Calculated properties

[r2SCAN+rVV10] Sr₃In₂As₄ (C2/c, No. 15): DOS effective mass of electrons mde = 0.19 mₑ, lightest principal electron mass = 0.14 mₑ, largest principal value of the conduction-band effective mass tensor = 0.49 mₑ, energy of the next band above the CBM at the same k-point, relative to the CBM = 0.40 eV, density of states effective mass of holes mdh = 0.36 mₑ, hole effective mass in the lightest direction = 0.16 mₑ
[r2SCAN+rVV10] Na2AuSb (Cmcm): DOS effective mass of electrons mde = 0.40 mₑ, lightest principal electron mass = 0.10 mₑ, largest principal value of the conduction-band effective mass tensor = 0.85 mₑ, energy of the next band above the CBM at the same k-point, relative to the CBM = 0.25 eV, density of states effective mass of holes mdh = 0.85 mₑ, hole effective mass in the lightest direction = 0.15 mₑ
[r2SCAN+U+rVV10] TlMnCrCl₆ (F4̄3m, No. 216): DOS effective mass of electrons mde = 0.85 mₑ, smallest splitting between the lowest and next conduction bands near the conduction band minimum = 1.33 eV, lightest principal electron mass = 0.65 mₑ, largest principal value of the conduction-band effective mass tensor = 0.65 mₑ, energy of the next band above the CBM at the same k-point, relative to the CBM = 1.55 eV, density of states effective mass of holes mdh = 6.90 mₑ
[r2SCAN+rVV10] Li₂SnI₆ (P3̄1m, No. 162): DOS effective mass of electrons mde = 0.82 mₑ, lightest principal electron mass = 0.51 mₑ, largest principal value of the conduction-band effective mass tensor = 0.57 mₑ, energy of the next band above the CBM at the same k-point, relative to the CBM = 4.03 eV, density of states effective mass of holes mdh = 5.84 mₑ, hole effective mass in the lightest direction = 1.17 mₑ
[r²SCAN] glaserite-type Tl2MoO4 (P-3m1): DOS effective mass of electrons mde = 5.60 mₑ, lightest principal electron mass = 1.42 mₑ, largest principal value of the conduction-band effective mass tensor = 2.88 mₑ, energy of the next band above the CBM at the same k-point, relative to the CBM = 0.52 eV, density of states effective mass of holes mdh = 4.10 mₑ, hole effective mass in the lightest direction = 1.50 mₑ
[r²SCAN] scheelite-type zirconium silicate: DOS effective mass of electrons mde = 18.80 mₑ, lightest principal electron mass = 5.45 mₑ, largest principal value of the conduction-band effective mass tensor = 17.05 mₑ, energy of the next band above the CBM at the same k-point, relative to the CBM = 0.19 eV, density of states effective mass of holes mdh = 5.60 mₑ, hole effective mass in the lightest direction = 1.63 mₑ
[r2SCAN+rVV10] beta-NaFeO2-type magnesium tin nitride: DOS effective mass of electrons mde = 0.18 mₑ, lightest principal electron mass = 0.18 mₑ, largest principal value of the conduction-band effective mass tensor = 0.20 mₑ, energy of the next band above the CBM at the same k-point, relative to the CBM = 2.58 eV, density of states effective mass of holes mdh = 1.62 mₑ, hole effective mass in the lightest direction = 0.49 mₑ
[r2SCAN+rVV10] KAgSe (P4/nmm, No. 129): DOS effective mass of electrons mde = 0.19 mₑ, lightest principal electron mass = 0.19 mₑ, largest principal value of the conduction-band effective mass tensor = 0.23 mₑ, energy of the next band above the CBM at the same k-point, relative to the CBM = 2.15 eV, density of states effective mass of holes mdh = 3.25 mₑ, hole effective mass in the lightest direction = 0.60 mₑ
[r2SCAN+rVV10] SrSn₃Se₄ (R3m, No. 160): DOS effective mass of electrons mde = 0.52 mₑ, lightest principal electron mass = 0.26 mₑ, largest principal value of the conduction-band effective mass tensor = 0.37 mₑ, energy of the next band above the CBM at the same k-point, relative to the CBM = 0.00 eV, density of states effective mass of holes mdh = 0.14 mₑ, hole effective mass in the lightest direction = 0.08 mₑ